HSE06 + spin-orbit coupling predicts that tetragonal CaAl2Te4 in P4/nbm has an intrinsic thermopower at 900 K of -466 μV K⁻¹.
r²SCAN predicts that L1₂-ordered Pt3Ag has a second-order elastic constant C11 of 278 GPa, a second-order elastic constant C12 of 195 GPa and a second-order elastic constant C44 of 85.8 GPa.
r2SCAN + spin-orbit coupling predicts that p-type carriers in monoclinic Pd2GeO6 in C2/m has a S at carrier concentration 1e+18 cm⁻³ and T = 600 K of 781 μV K⁻¹, a S at carrier concentration 1e+19 cm⁻³ and T = 600 K of 582 μV K⁻¹, a S at carrier concentration 1e+20 cm⁻³ and T = 600 K of 385 μV K⁻¹ and a S at carrier concentration 1e+21 cm⁻³ and T = 600 K of 195 μV K⁻¹.
GGA-PBEsol gives orthorhombic Sr2Ru4GaGeAs2 in Amm2 (remark: doubtful: it relaxed to a cell whose proportions differ from the given one's by over 8%) a formation energy per atom of -0.55 eV per atom.